First-principles data

At the MS-B86bl level, tetragonal TiTa$_{2}$Al$_{4}$ in I4/mmm shows a unit cell volume (Z = 2) of 239.1 Å³.
According to r2SCAN+rVV10, trigonal SnReS$_{4}$ in P3m1 has a unit cell volume of 122.6 Å³ and a number of atoms in the cell of 6.
At the PBEsol level, tetragonal AlNi$_{6}$Cu in P4/mmm shows a unit cell volume (Z = 1) of 85.97 Å³.
According to r2SCAN+rVV10, monoclinic B$_{2}$SO$_{6}$ in C2 has a unit cell volume of 161.8 Å³, a number of atoms in the cell of 18 and a volume per atom of 8.990 Å³.
At the MACE-MPA-0 (machine-learned potential) level, cubic hafnia shows a unit cell volume of 130.5 Å³, a number of formula units Z of 4 and a volume per atom of 10.88 Å³.
According to PET-MAD-S 1.6+D3(BJ) (machine-learned potential), rhombohedral ordered Sc$_{0.5}$In$_{0.5}$N in R$\bar{3}$m has a unit cell volume (hexagonal axes, 12 atoms) of 141.2 Å³.
At the PET-OMAD-S (machine-learned potential) level, orthorhombic RbCuO$_{2}$ in Cmcm shows a unit cell volume of 307.7 Å³, a number of formula units Z of 4 and a volume per atom of 19.23 Å³.
According to r2SCAN+D3(BJ)-ATM, monoclinic HfSi$_{2}$Ge$_{3}$N$_{8}$ in C2/m has a unit cell volume (Z = 2) of 278.0 Å³.
According to r2SCAN, monoclinic Cd$_{5}$BeS$_{3}$Te$_{3}$ in Cm has a unit cell volume (Z = 2) of 665.0 Å³.
At the rVV10 level, trigonal BaMn$_{2}$O$_{8}$ in P$\bar{3}$m1 shows a unit cell volume of 181.2 Å³ and a number of formula units Z of 1.
According to vdW-DF3-opt2, GaBAl4N6 in Cm has a unit cell volume of 237.5 Å³ and a number of formula units Z of 2.
At the PET-OMat-S (machine-learned potential) level, hexagonal TiPdSi in P6$_{3}$mc shows a unit cell volume of 92.32 Å³ and a number of atoms in the cell of 6.